Computed values

We ran r²SCAN on Rh2VIn (P4/mmm) and found that its field gradient Vzz (Rh) is 1.99 ×10²¹ V/m², its field gradient's asymmetry (Rh) is 0.88, its field gradient Vzz (V) is 1.64 ×10²¹ V/m², its field gradient's asymmetry (V) is 0.76, its quadrupole coupling size (V) is 2.07 MHz and its highest NQR line (V) is 0.416 MHz.
When Ca2Pt3CuAs4 (P-4m2) is calculated with r²SCAN, the field gradient Vzz (Ca) is 0.53 ×10²¹ V/m², the field gradient's asymmetry (Ca) is 0.81, the quadrupole coupling size (Ca) is 0.522 MHz, the highest NQR line (Ca) is 0.104 MHz, the field gradient Vzz (Cu) is -0.07 ×10²¹ V/m² and the field gradient's asymmetry (Cu) is 0.00.
We ran r²SCAN+rVV10 on Rb3AgS2 (R-3c) and found that its field gradient Vzz (S) is 7.37 ×10²¹ V/m², its field gradient's asymmetry (S) is 0.00, its quadrupole coupling size (S) is 12.4 MHz and its highest NQR line (S) is 6.18 MHz.
We ran r²SCAN+rVV10 on Na8SiSb4 (Fd-3m) and found that its field gradient Vzz (Si) is 0.00 ×10²¹ V/m², its field gradient Vzz (Sb) is 32.3 ×10²¹ V/m², its field gradient's asymmetry (Sb) is 0.00, its quadrupole coupling size (Sb) is 425 MHz and its highest NQR line (Sb) is 127 MHz.